Computed values

| crystal | symmetry | system | theory | remark | result |
|---|---|---|---|---|---|
| AlInSb2 | I-42d | cerium replacing indium (Ce_{In}) | r²SCAN+rVV10 with HSE06 band edges | - | number of unpaired spins in charge state 0 1 |
| Sc2PtGa | P21/m | - | r²SCAN | - | density of states at the Fermi level 0.42 per eV per atom |
| Y4O5 | C2/m | - | r²SCAN | - | cell volume per atom 15.3 Å^3/atom |
| Ti3TaIr2 | P4/mmm | - | r²SCAN | - | density of states at the Fermi energy including spin-orbit interaction 0.64 per eV per atom; E_coh (SOC) 6.37 eV per atom |
| Ba2Ag7 | Cmcm | - | r²SCAN, from the optical spectrum | - | ħω_p (Drude) 3.29 eV |
| InZrSe | P4/nmm | - | LDA | - | cell volume per atom 20.7 Å^3/atom |
| RbTlMoS4 | Cmcm | - | HSE06 | - | computed energy band gap 1.31 eV |
| alpha-FeBiO3 | - | (11-20) biaxial strain, ε = +1% | PBEsol+DMFT | - | computed energy band gap 3.01 eV |
| Sn4SbTe2S | P2/m | - | r²SCAN+rVV10 | - | S 3p projected DOS at the Fermi level (states/eV per S atom) 0.17 |
| PtCu2Zn8 | Imm2 | - | r²SCAN | - | L* 83; redness (a*) -1; CIE 1976 b* coordinate 0.00; CIELAB chroma 1 |
| Zn3Au4Ba2Ge | P-4m2 | - | r²SCAN | metallic, and in good metals electrons carry most of the heat | Pugh ratio (K/G) 3.54; P-wave velocity VP 3.11 km s⁻¹; shear wave velocity 1.41 km s⁻¹; average elastic wave velocity vm 1.59 km s⁻¹; Debye temperature TD 167 K; minimal lattice thermal conductivity (k_min) 0.41 W m-1 K-1 |
| Mg2SeIBr | C2/m | - | r²SCAN+D3(BJ) | doubtful | effective mass of electrons 0.41 m₀ |